Computed values

Crystal & Symmetry & Case & Theory & Result \\
\hline
MnThTe3 & Cmcm & T/K = 300 & r2SCAN+rVV10 & median speed of heat-carrying phonons along the highest-κ direction 1.6 km/s; median relaxation time τ of the heat carriers in the direction of maximum thermal conductivity 5.4 ps \\
Ba4FeRuO8 & Cmmm & - & r2SCAN+U & calculated direct gap Eg^dir 1.29 eV \\
Ta3W & P4/mmm & - & PBEsol + SOC & electrical resistivity along the a axis at 300 K 11 uOhm cm; electrical resistivity along the c axis at 300 K 10 uOhm cm \\
NaHSO4 & P21/c & electrons & r2SCAN + SOC & Seebeck coefficient at 900 K and a carrier concentration of 1e+18 cm⁻³ -560 uV/K; Seebeck coefficient at 900 K and a carrier concentration of 1e+19 cm⁻³ -362 uV/K; Seebeck coefficient at 900 K and a carrier concentration of 1e+20 cm⁻³ -177 uV/K \\
ZrNbO4F & P2221 & - & HSE06 & calculated energy band gap 4.71 eV \\
Ca2SrI6 & P-62m & - & r²SCAN & min. optical phonon freq. at Γ (imag. as negative) -80.30 1/cm \\
Co2Be & I4/mcm & double counting: fixed, bands: pbesol, kelvin: 600 & PBEsol+DMFT at 600 K with a fixed double counting, paramagnetic & DMFT-calculated electronic gap of the paramagnet 0.0 eV; DMFT mass enhancement 2.01; coefficient of the T-linear electronic heat capacity per formula unit in DMFT 53.1 mJ/(mol K²); largest long-lived local moment of the paramagnet along a single axis from dynamical mean-field theory 0.63 μB; largest DMFT instantaneous on-site magnetic moment (z component) 1.50 μB \\
Cs5AsS4Cl2 & Amm2 & - & r2SCAN+rVV10 shifted to the HSE06 gap & threshold energy for direct absorption of 1 per micrometer 3.78 eV; calculated offset of the absorption onset above the band gap 0.37 eV; threshold energy for direct absorption of 10 per micrometer 4.25 eV; direct optical absorption coefficient α at λ = 589 nm 0.00 per μm; ideal solar cell efficiency for a 0.5 μm thick absorber with direct absorption only 0.5 % \\
Rb2LiPbBr5 & Cmc21 & - & r2SCAN+rVV10 & enthalpy of formation -1.63 eV per atom \\
UFe4P12 & Im-3 & - & r²SCAN & elastic stiffness constant C11 354 GPa; elastic stiffness constant C12 79.7 GPa; elastic stiffness constant C44 128 GPa \\
orthorhombic perovskite NaMgF3 (001) on top of orthorhombic Si2N2O (110) & - & - & r2SCAN+rVV10 with HSE06 band edges & valence band discontinuity ΔEv (positive if higher in NaMgF3) -3.72 eV; conduction band discontinuity ΔEc (positive if higher in NaMgF3) -0.77 eV \\
RuCoCuAl & F-43m & - & r²SCAN & near-Fermi-level density of states (DOS, window half-width ≈ 0.4 eV) 0.902 states/eV per atom; spin polarization P close to the Fermi level -60.88 %; maximum spin magnetic moment on a single atom 1.474 μB \\
V4Ni & C2/m & biaxially strained by +1.5% in the (001) plane & r²SCAN & min. optical phonon freq. at Γ (imag. as negative) 126.6 1/cm \\
HfAu4Zn & C2/m & (001) surface, ending in half a plane of Zn over Au & r²SCAN & outward shift δz of outer Zn atoms with respect to mid-slab -0.45 Å \\
LaNiRhSn2 & P4/nmm & - & vdW-DF & near-Fermi-level density of states (DOS, window half-width ≈ 0.2 eV) 0.551 states/eV per atom \\
MgHg2Zn3S6 & P3m1 & - & r2SCANh & calculated energy band gap 1.84 eV \\